DFT results

MgSiO3 [R-3c]
functional: PBE
volume of the unit cell (hexagonal axes): 256.2 Å³
number of formula units Z: 6

trigonal NbWGeC3 [P3m1]
functional: PBEsol
unit cell volume: 76.98 Å³
number of formula units Z: 1
volume per atom: 12.83 Å³

trigonal CsRb2I3 [P-3m1]
functional: PET-OMAD-S (machine-learned potential)
conventional cell volume: 256.9 Å³
number of atoms in the cell: 6

tetragonal Mg2Ir5AlSi2 [P4/mbm]
functional: r2SCAN
unit cell volume (Z = 2): 294.0 Å³
volume per atom: 14.70 Å³

trigonal Hg3STe2 [P3m1]
functional: GAM
volume of the unit cell (12 atoms): 428.7 Å³

Na4OI2 [I4/mmm]
functional: SevenNet-l3i5 (machine-learned potential)
volume of the unit cell: 357.0 Å³
number of atoms in the cell: 14
volume per atom: 25.50 Å³

tetragonal ordered Ba0.5Sr0.5HfO3 [P4/mmm]
functional: SevenNet-l3i5 (machine-learned potential)
cell volume: 145.2 Å³
number of atoms in the cell: 10
volume per atom: 14.52 Å³

Rb2TeO3 [P321]
functional: r2SCAN+SOC
volume of the unit cell: 275.7 Å³
number of formula units Z: 2
volume per atom: 22.98 Å³